Simulation summary

perovskite HoMnO3 by r²SCAN+U => bulk modulus divided by modulus of rigidity 2.24, longitudinal sound velocity vL 6.00 km/s, transverse acoustic velocity 3.18 km/s, vm 3.55 km/s, θD 472 K, minimum lattice thermal conductivity 1.4 W m-1 K-1
tantalum disilicide (10−11) covered by gold (001) by r²SCAN+rVV10 => reversible work per unit area to separate the interface into two free surfaces 2.88 J m⁻², work of adhesion (capped at twice the metal surface energy) 2.79 J m⁻², contact angle θ 0 deg, interfacial separation 1.49 Å
rhombohedral MoTeSe (R3m) by r²SCAN (remark: signs depend on the cell's orientation) => d33 (SHG) -112 pm/V, d22 (SHG) 12.4 pm/V, d31 (SHG) -8.07 pm/V
monoclinic K3La2CeO6 (C2/m) by r²SCAN+U => per-atom electron population of the occupied K(3p) states 5.9, normalized first moment of the occupied K 3p projected density of states about the VBM -15.25 eV, per-atom electron population of the occupied La(5d) states 1.2, normalized first moment of the occupied La 5d projected density of states about the VBM -4.26 eV, per-atom electron population of the occupied La(4f) states 0.2, normalized first moment of the occupied La 4f projected density of states about the VBM -3.44 eV
orthorhombic SrSeO4 (Cmcm), (001) slab, 11.3 Å thick layer by HSEsol => theoretical band gap Eg 5.86 eV
Cr2P4O13 (P21/c) by r²SCAN+U => averaged Cr self-IFC 379 N/m, averaged P self-IFC 1025 N/m, averaged O self-IFC 400 N/m
ZnGaAlSe4 (I-4) by r²SCAN => first-neighbor distance r(Al–Se) 2.41 Å, first-neighbor distance r(Ga–Se) 2.43 Å, first-neighbor distance r(Zn–Se) 2.46 Å
tetragonal FeCuGe (P4/nmm) by r²SCAN + SOC => spin-only saturation magnetization μ₀M_s 0.67 T
tetragonal Sc2CoCu (P4/mmm) by r²SCAN => reflection dip wavelength λ_dip 400 nm, reflectivity at the dip 38 %
wurtzite CuI by r²SCAN+rVV10 => E above hull 28 meV atom⁻¹, atomization energy per atom 2.96 eV/atom, density 5.92 g/cc, spin-orbit-corrected formation energy per atom -0.150 eV/atom; vs observed: CuI (F-43m): cohesive energy 2.65 eV per atom; CuI (cubic, F-43m): density 5.62 g/cm³; CuI (marshite, F-43m): formation enthalpy -67.8 kJ/mol (298 K)
tetragonal InAl4N5 (I-4) by r²SCAN => C33 285.0 GPa, C44 166.6 GPa, Poisson's ratio (Voigt–Reuss–Hill average) 0.257, Vickers hardness (empirical model) 17.13 GPa, longitudinal wave velocity of the polycrystalline aggregate 8.973 km/s, transverse elastic wave velocity in the polycrystal 5.130 km/s
Ba2F5 (Ibam), (010) surface, ending in half a plane of F over F and Ba by r²SCAN => outward relaxation of surface F atoms relative to the slab center -0.08 Å
Y(NH3)Br3 (P-1) by r²SCAN+rVV10 => per-atom electron population of the occupied Y(4d) states 1.3, normalized first moment of the occupied Y 4d projected density of states about the VBM -1.80 eV, per-atom electron population of the occupied N(2p) states 4.3, normalized first moment of the occupied N 2p projected density of states about the VBM -4.84 eV, per-atom electron population of the occupied H(1s) states 0.4, normalized first moment of the occupied H 1s projected density of states about the VBM -6.14 eV
Rb2CuHgCl6 (I4/mmm) by r²SCAN+rVV10 => effective mass of electrons 2.40 m0
monoclinic Cs2NaMn(CN)6 (P21/c) by r²SCAN => enthalpy of formation -0.21 eV/atom
AlGaSe3 (Pmm2) by HSE03 => theoretical band gap Eg 1.69 eV